Simulation summary

We ran r²SCAN on TiO(SO4)·H2O (space group P212121) and found that its m*_DOS (electrons) is 8.3 m_0, its effective density of states in the conduction band at room temperature is 6e+20 per cm³, its splitting between the lowest and second-lowest conduction bands is 0.00 eV, its hole effective mass is 2.2 m_0, its density of states effective mass of holes is 6.4 m_0 and its effective density of states in the valence band at room temperature is 4e+20 per cm³.
When W(PO4)2 (space group P-3m1) is calculated with r2SCAN+rVV10, the m*_DOS (electrons) is 1.0 m_0, the effective density of states in the conduction band at room temperature is 2.6e+19 per cm³, the splitting between the lowest and second-lowest conduction bands is 0.34 eV, the hole effective mass is 11 m_0, the density of states effective mass of holes is 26 m_0 and the effective density of states in the valence band at room temperature is 3.3e+21 per cm³.
We ran r²SCAN on CaBi2S2F4 (space group I4/mmm) and found that its m*_DOS (electrons) is 0.59 m_0, its effective density of states in the conduction band at room temperature is 1.1e+19 per cm³, its splitting between the lowest and second-lowest conduction bands is 1.92 eV, its hole effective mass is 0.45 m_0, its density of states effective mass of holes is 3.0 m_0 and its effective density of states in the valence band at room temperature is 1.3e+20 per cm³.
When Sn2SrTe3 (space group Pmc21) is calculated with r2SCAN+rVV10, the m*_DOS (electrons) is 0.36 m_0, the effective density of states in the conduction band at room temperature is 5.3e+18 per cm³, the splitting between the lowest and second-lowest conduction bands is 0.31 eV, the hole effective mass is 0.54 m_0, the density of states effective mass of holes is 1.3 m_0 and the effective density of states in the valence band at room temperature is 3.9e+19 per cm³.
When V2ErNa3O8 (space group P21/c) is calculated with r²SCAN, the m*_DOS (electrons) is 2.4 m_0, the effective density of states in the conduction band at room temperature is 9.5e+19 per cm³, the splitting between the lowest and second-lowest conduction bands is 0.03 eV, the hole effective mass is 7.8 m_0, the density of states effective mass of holes is 8.6 m_0 and the effective density of states in the valence band at room temperature is 6.3e+20 per cm³.
We ran r2SCAN+rVV10 on AlLa3Te6 (space group Cmc21) and found that its m*_DOS (electrons) is 0.98 m_0, its effective density of states in the conduction band at room temperature is 2.4e+19 per cm³, its splitting between the lowest and second-lowest conduction bands is 0.46 eV, its hole effective mass is 0.76 m_0, its density of states effective mass of holes is 1.1 m_0 and its effective density of states in the valence band at room temperature is 2.9e+19 per cm³.
We ran r2SCAN+rVV10 on HgCuSI (space group Pna21) and found that its m*_DOS (electrons) is 0.25 m_0, its effective density of states in the conduction band at room temperature is 3.1e+18 per cm³, its splitting between the lowest and second-lowest conduction bands is 0.89 eV, its hole effective mass is 1.4 m_0, its density of states effective mass of holes is 1.7 m_0 and its effective density of states in the valence band at room temperature is 5.6e+19 per cm³.
When GaNaRb2As2 (space group Ibam) is calculated with r2SCAN+rVV10, the m*_DOS (electrons) is 0.15 m_0, the effective density of states in the conduction band at room temperature is 1.5e+18 per cm³, the splitting between the lowest and second-lowest conduction bands is 0.39 eV, the hole effective mass is 1.4 m_0, the density of states effective mass of holes is 3.7 m_0 and the effective density of states in the valence band at room temperature is 1.8e+20 per cm³.
When ordered Cs0.5Rb1.5ZnH4 (space group P-3m1) is calculated with r²SCAN, the m*_DOS (electrons) is 0.74 m_0, the effective density of states in the conduction band at room temperature is 1.6e+19 per cm³, the splitting between the lowest and second-lowest conduction bands is 1.31 eV, the hole effective mass is 3.6 m_0, the density of states effective mass of holes is 3.6 m_0 and the effective density of states in the valence band at room temperature is 1.7e+20 per cm³.
When HfCu2K2S4 (space group C2/m) is calculated with r²SCAN, the m*_DOS (electrons) is 0.74 m_0, the effective density of states in the conduction band at room temperature is 1.6e+19 per cm³, the splitting between the lowest and second-lowest conduction bands is 1.50 eV, the hole effective mass is 0.90 m_0, the density of states effective mass of holes is 2.1 m_0 and the effective density of states in the valence band at room temperature is 7.4e+19 per cm³.
When SnCdAg2Te3S (space group Cm) is calculated with r2SCAN+rVV10, the m*_DOS (electrons) is 0.081 m_0, the effective density of states in the conduction band at room temperature is 5.8e+17 per cm³, the splitting between the lowest and second-lowest conduction bands is 1.61 eV, the hole effective mass is 0.41 m_0, the density of states effective mass of holes is 1.0 m_0 and the effective density of states in the valence band at room temperature is 2.5e+19 per cm³.
We ran r²SCAN on Ti2PbSrO6 (space group Amm2) and found that its m*_DOS (electrons) is 2.9 m_0, its effective density of states in the conduction band at room temperature is 1.2e+20 per cm³, its splitting between the lowest and second-lowest conduction bands is 0.60 eV, its hole effective mass is 0.72 m_0, its density of states effective mass of holes is 0.78 m_0 and its effective density of states in the valence band at room temperature is 1.7e+19 per cm³.
We ran r²SCAN on RuFr3H7 (space group Fmm2) and found that its m*_DOS (electrons) is 0.91 m_0, its effective density of states in the conduction band at room temperature is 2.2e+19 per cm³, its splitting between the lowest and second-lowest conduction bands is 0.14 eV, its hole effective mass is 15 m_0, its density of states effective mass of holes is 17 m_0 and its effective density of states in the valence band at room temperature is 1.7e+21 per cm³.
We ran r2SCAN+U on Li2UO3 (space group Cmmm) and found that its m*_DOS (electrons) is 5.1 m_0, its effective density of states in the conduction band at room temperature is 2.9e+20 per cm³, its spacing of the two lowest conduction bands in the spin channel of the CBM is 0.08 eV, its hole effective mass is 20 m_0, its density of states effective mass of holes is 16 m_0 and its effective density of states in the valence band at room temperature is 1.6e+21 per cm³.
When Tl2CaThSe4 (space group P2/m) is calculated with r2SCAN+rVV10, the m*_DOS (electrons) is 3.4 m_0, the effective density of states in the conduction band at room temperature is 1.6e+20 per cm³, the splitting between the lowest and second-lowest conduction bands is 0.28 eV, the hole effective mass is 0.40 m_0, the density of states effective mass of holes is 0.44 m_0 and the effective density of states in the valence band at room temperature is 7.2e+18 per cm³.
When Sn3TiCa4Si4O20 (space group P-1) is calculated with r²SCAN, the m*_DOS (electrons) is 19 m_0, the effective density of states in the conduction band at room temperature is 2.1e+21 per cm³, the splitting between the lowest and second-lowest conduction bands is 0.27 eV, the hole effective mass is 4.9 m_0, the density of states effective mass of holes is 9.2 m_0 and the effective density of states in the valence band at room temperature is 7e+20 per cm³.
We ran r2SCAN+U on TaCeSr2O6 (space group P21/c) and found that its m*_DOS (electrons) is 0.62 m_0, its effective density of states in the conduction band at room temperature is 1.2e+19 per cm³, its spacing of the two lowest conduction bands in the spin channel of the CBM is 0.11 eV, its opposite-spin CB edge relative to the overall CB minimum is 0.09 eV, its density of states effective mass of holes is 31 m_0 and its effective density of states in the valence band at room temperature is 4.4e+21 per cm³.
When SnSb4Se7 (space group P21/m) is calculated with r2SCAN+rVV10, the m*_DOS (electrons) is 0.40 m_0, the effective density of states in the conduction band at room temperature is 6.3e+18 per cm³, the splitting between the lowest and second-lowest conduction bands is 0.18 eV, the hole effective mass is 0.41 m_0, the density of states effective mass of holes is 0.41 m_0 and the effective density of states in the valence band at room temperature is 6.5e+18 per cm³.
We ran r2SCAN+U on CrF3 (space group Pm-3m) and found that its m*_DOS (electrons) is 7.3 m_0, its effective density of states in the conduction band at room temperature is 4.9e+20 per cm³, its spacing of the two lowest conduction bands in the spin channel of the CBM is 0.00 eV, its hole effective mass is 5.2 m_0, its density of states effective mass of holes is 23 m_0 and its effective density of states in the valence band at room temperature is 2.7e+21 per cm³.
We ran r2SCAN+U+rVV10 on CsGeVI6 (space group C2) and found that its m*_DOS (electrons) is 6.9 m_0, its effective density of states in the conduction band at room temperature is 4.5e+20 per cm³, its spacing of the two lowest conduction bands in the spin channel of the CBM is 1.26 eV, its opposite-spin CB edge relative to the overall CB minimum is 1.62 eV, its hole effective mass is 1.9 m_0 and its density of states effective mass of holes is 2.1 m_0.
When Ca3AsCl3 (space group Pm-3m) is calculated with r2SCAN+rVV10, the m*_DOS (electrons) is 1.3 m_0, the effective density of states in the conduction band at room temperature is 3.8e+19 per cm³, the splitting between the lowest and second-lowest conduction bands is 0.00 eV, the hole effective mass is 0.57 m_0, the density of states effective mass of holes is 1.1 m_0 and the effective density of states in the valence band at room temperature is 3.1e+19 per cm³.
When C20H31N8O11V3Zn2 (space group P1) is calculated with r2SCAN+rVV10, the m*_DOS (electrons) is 8.8 m_0, the effective density of states in the conduction band at room temperature is 6.6e+20 per cm³, the splitting between the lowest and second-lowest conduction bands is 0.36 eV, the hole effective mass is 12 m_0, the density of states effective mass of holes is 9.2 m_0 and the effective density of states in the valence band at room temperature is 7e+20 per cm³.
When TlNpSbO6 (space group Imma) is calculated with r²SCAN, the m*_DOS (electrons) is 1.0 m_0, the effective density of states in the conduction band at room temperature is 2.6e+19 per cm³, the spacing of the two lowest conduction bands in the spin channel of the CBM is 0.27 eV, the density of states effective mass of holes is 30 m_0, the effective density of states in the valence band at room temperature is 4.2e+21 per cm³ and the ΔE to next VB (same spin) is 0.27 eV.
When Tl3CeCl7 (space group Cm) is calculated with r2SCAN+rVV10, the m*_DOS (electrons) is 33 m_0, the effective density of states in the conduction band at room temperature is 4.8e+21 per cm³, the splitting between the lowest and second-lowest conduction bands is 0.02 eV, the hole effective mass is 2.0 m_0, the density of states effective mass of holes is 3.7 m_0 and the effective density of states in the valence band at room temperature is 1.8e+20 per cm³.